a-HfO₂-SiO₂-SrO-ZrO₂ (24 mol% SiO₂, 11 mol% SrO and 11 mol% ZrO₂, balance HfO₂) by r2SCAN+rVV10 (remark: a learned potential made the glass; this method failed its lab check; its conductivities tend to be low) → Allen-Feldman thermal conductivity (100 K) 0.357 W/(m K), Allen-Feldman thermal conductivity (150 K) 0.479 W/(m K), Allen-Feldman thermal conductivity (200 K) 0.569 W/(m K), Allen-Feldman thermal conductivity (250 K) 0.634 W/(m K), Allen-Feldman thermal conductivity (400 K) 0.743 W/(m K), Allen-Feldman thermal conductivity (500 K) 0.778 W/(m K)
a-Si₀.₃₁N₀.₄₃H₀.₂₆ (2.112 g/cm3) by r2SCAN+rVV10 (remark: a learned potential made the glass; this method failed its lab check; its conductivities tend to be low) → Allen-Feldman thermal conductivity (100 K) 0.328 W/(m K), Allen-Feldman thermal conductivity (150 K) 0.498 W/(m K), Allen-Feldman thermal conductivity (200 K) 0.628 W/(m K), Allen-Feldman thermal conductivity (250 K) 0.726 W/(m K), Allen-Feldman thermal conductivity (400 K) 0.903 W/(m K), Allen-Feldman thermal conductivity (500 K) 0.966 W/(m K)
a-Al₂O₃-SiO₂-P₂O₅ (35.3 mol% Al₂O₃ and 11.8 mol% P₂O₅, balance SiO₂) by r2SCAN+rVV10 (remark: a learned potential made the glass; this method failed its lab check; its conductivities tend to be low) → Allen-Feldman thermal conductivity (100 K) 0.439 W/(m K), Allen-Feldman thermal conductivity (150 K) 0.622 W/(m K), Allen-Feldman thermal conductivity (200 K) 0.754 W/(m K), Allen-Feldman thermal conductivity (250 K) 0.849 W/(m K), Allen-Feldman thermal conductivity (400 K) 1.02 W/(m K), Allen-Feldman thermal conductivity (500 K) 1.08 W/(m K)
a-Se₇₇Ge₂₃ by r2SCAN+rVV10 (remark: a learned potential made the glass; this method failed its lab check; its conductivities tend to be low) → Allen-Feldman thermal conductivity (100 K) 0.126 W/(m K), Allen-Feldman thermal conductivity (150 K) 0.134 W/(m K), Allen-Feldman thermal conductivity (200 K) 0.138 W/(m K), Allen-Feldman thermal conductivity (250 K) 0.139 W/(m K), Allen-Feldman thermal conductivity (400 K) 0.142 W/(m K), Allen-Feldman thermal conductivity (500 K) 0.142 W/(m K)
a-Si₀.₅₇B₀.₄₃ (2.171 g/cm3) by r2SCAN+rVV10 (remark: a learned potential made the glass; this method failed its lab check; its conductivities tend to be low) → Allen-Feldman thermal conductivity (100 K) 0.401 W/(m K), Allen-Feldman thermal conductivity (150 K) 0.547 W/(m K), Allen-Feldman thermal conductivity (200 K) 0.632 W/(m K), Allen-Feldman thermal conductivity (250 K) 0.684 W/(m K), Allen-Feldman thermal conductivity (400 K) 0.754 W/(m K), Allen-Feldman thermal conductivity (500 K) 0.773 W/(m K)
a-SiO₂-La₂O₃-TiO₂-B₂O₃ (17.3 mol% TiO₂, 9.2 mol% La₂O₃ and 6.4 mol% B₂O₃, balance SiO₂) by r2SCAN+rVV10 (remark: a learned potential made the glass; this method failed its lab check; its conductivities tend to be low) → Allen-Feldman thermal conductivity (600 K) 0.820 W/(m K)
a-SiO₂-Al₂O₃-TiO₂-B₂O₃ (13.5 mol% TiO₂, 7.9 mol% Al₂O₃ and 4.5 mol% B₂O₃, balance SiO₂) by r2SCAN+rVV10 (remark: a learned potential made the glass; this method failed its lab check; its conductivities tend to be low) → Allen-Feldman thermal conductivity (100 K) 0.441 W/(m K), Allen-Feldman thermal conductivity (150 K) 0.613 W/(m K), Allen-Feldman thermal conductivity (200 K) 0.732 W/(m K), Allen-Feldman thermal conductivity (250 K) 0.819 W/(m K), Allen-Feldman thermal conductivity (400 K) 0.975 W/(m K), Allen-Feldman thermal conductivity (500 K) 1.03 W/(m K)
an amorphous solid of 30.0% Li2O, 70.0% GeO2 by moles by r2SCAN+rVV10 (remark: a learned potential made the glass; this method failed its lab check; its conductivities tend to be low) → Allen-Feldman thermal conductivity (600 K) 0.925 W/(m K)
a-Te₅₁Ge₄₉ by r2SCAN+rVV10 (remark: a learned potential made the glass; this method failed its lab check; its conductivities tend to be low) → Allen-Feldman thermal conductivity (600 K) 0.178 W/(m K)
amorphous La2Si2O7 by r2SCAN+rVV10 (remark: a learned potential made the glass; this method failed its lab check; its conductivities tend to be low) → Allen-Feldman thermal conductivity (600 K) 0.713 W/(m K)
a-SiO₂-ZnO-ZrO₂ (23 mol% ZnO and 13 mol% ZrO₂, balance SiO₂) by r2SCAN+rVV10 (remark: a learned potential made the glass; this method failed its lab check; its conductivities tend to be low) → Allen-Feldman thermal conductivity (600 K) 0.867 W/(m K)
a-ZrO₂-SiO₂-Y₂O₃ (30.2 mol% SiO₂ and 4.2 mol% Y₂O₃, balance ZrO₂) by r2SCAN+rVV10 (remark: a learned potential made the glass; this method failed its lab check; its conductivities tend to be low) → Allen-Feldman thermal conductivity (600 K) 1.01 W/(m K)
a-Te₅₈Si₃₀Ge₁₂ by r2SCAN+rVV10 (remark: a learned potential made the glass; this method failed its lab check; its conductivities tend to be low) → Allen-Feldman thermal conductivity (100 K) 0.116 W/(m K), Allen-Feldman thermal conductivity (150 K) 0.122 W/(m K), Allen-Feldman thermal conductivity (200 K) 0.125 W/(m K), Allen-Feldman thermal conductivity (250 K) 0.126 W/(m K), Allen-Feldman thermal conductivity (400 K) 0.128 W/(m K), Allen-Feldman thermal conductivity (500 K) 0.129 W/(m K)
a-SnO₂-Ga₂O₃-ZnO (29 mol% Ga₂O₃ and 10.3 mol% ZnO, balance SnO₂) by r2SCAN+rVV10 (remark: a learned potential made the glass; this method failed its lab check; its conductivities tend to be low) → Allen-Feldman thermal conductivity (100 K) 0.450 W/(m K), Allen-Feldman thermal conductivity (150 K) 0.609 W/(m K), Allen-Feldman thermal conductivity (200 K) 0.719 W/(m K), Allen-Feldman thermal conductivity (250 K) 0.796 W/(m K), Allen-Feldman thermal conductivity (400 K) 0.919 W/(m K), Allen-Feldman thermal conductivity (500 K) 0.956 W/(m K)
amorphous As11Te50Se39 by r2SCAN+rVV10 (remark: a learned potential made the glass; this method failed its lab check; its conductivities tend to be low) → Allen-Feldman thermal conductivity (100 K) 0.131 W/(m K), Allen-Feldman thermal conductivity (150 K) 0.136 W/(m K), Allen-Feldman thermal conductivity (200 K) 0.138 W/(m K), Allen-Feldman thermal conductivity (250 K) 0.139 W/(m K), Allen-Feldman thermal conductivity (400 K) 0.140 W/(m K), Allen-Feldman thermal conductivity (500 K) 0.140 W/(m K)
a-(PbO)₀.₂₇₄(Bi₂O₃)₀.₀₃₉(SiO₂)₀.₆₈₇ by r2SCAN+rVV10 (remark: a learned potential made the glass; this method failed its lab check; its conductivities tend to be low) → Allen-Feldman thermal conductivity (100 K) 0.278 W/(m K), Allen-Feldman thermal conductivity (150 K) 0.369 W/(m K), Allen-Feldman thermal conductivity (200 K) 0.434 W/(m K), Allen-Feldman thermal conductivity (250 K) 0.483 W/(m K), Allen-Feldman thermal conductivity (400 K) 0.572 W/(m K), Allen-Feldman thermal conductivity (500 K) 0.605 W/(m K)
a-Si₀.₇₂Y₀.₂₈O₁.₂₈N₀.₃₈ by r2SCAN+rVV10 (remark: a learned potential made the glass; this method failed its lab check; its conductivities tend to be low) → Allen-Feldman thermal conductivity (600 K) 0.971 W/(m K)
amorphous Ge45Sb25Te30 by r2SCAN+rVV10 (remark: a learned potential made the glass; this method failed its lab check; its conductivities tend to be low) → Allen-Feldman thermal conductivity (100 K) 0.152 W/(m K), Allen-Feldman thermal conductivity (150 K) 0.160 W/(m K), Allen-Feldman thermal conductivity (200 K) 0.163 W/(m K), Allen-Feldman thermal conductivity (250 K) 0.164 W/(m K), Allen-Feldman thermal conductivity (400 K) 0.166 W/(m K), Allen-Feldman thermal conductivity (500 K) 0.166 W/(m K)
a-S₃₂As₃₀Te₂₆Ge₁₂ by r2SCAN+rVV10 (remark: a learned potential made the glass; this method failed its lab check; its conductivities tend to be low) → Allen-Feldman thermal conductivity (600 K) 0.145 W/(m K)
a-Bi₂O₃-PbO-ZrO₂ (33.3 mol% Bi₂O₃ and 18.7 mol% ZrO₂, balance PbO) by r2SCAN+rVV10 (remark: a learned potential made the glass; the cells have voids; this method failed its lab check; its conductivities tend to be low) → Allen-Feldman thermal conductivity (600 K) 0.457 W/(m K)
amorphous Al32La31Si25Zr12 oxide by r2SCAN+rVV10 (remark: a learned potential made the glass; this method failed its lab check; its conductivities tend to be low) → Allen-Feldman thermal conductivity (600 K) 0.897 W/(m K)
a-Te₃₀Sb₂₈Se₂₂Si₂₀ by r2SCAN+rVV10 (remark: a learned potential made the glass; this method failed its lab check; its conductivities tend to be low) → Allen-Feldman thermal conductivity (600 K) 0.123 W/(m K)
a-PbO-TeO₂ (48 mol% PbO, balance TeO₂) by r2SCAN+rVV10 (remark: a learned potential made the glass; this method failed its lab check; its conductivities tend to be low) → Allen-Feldman thermal conductivity (100 K) 0.224 W/(m K), Allen-Feldman thermal conductivity (150 K) 0.274 W/(m K), Allen-Feldman thermal conductivity (200 K) 0.308 W/(m K), Allen-Feldman thermal conductivity (250 K) 0.332 W/(m K), Allen-Feldman thermal conductivity (400 K) 0.370 W/(m K), Allen-Feldman thermal conductivity (500 K) 0.382 W/(m K)
a-ZnO-Ga₂O₃-GeO₂ (18.6 mol% GeO₂ and 9.3 mol% Ga₂O₃, balance ZnO) by r2SCAN+rVV10 (remark: a learned potential made the glass; this method failed its lab check; its conductivities tend to be low) → Allen-Feldman thermal conductivity (600 K) 0.850 W/(m K)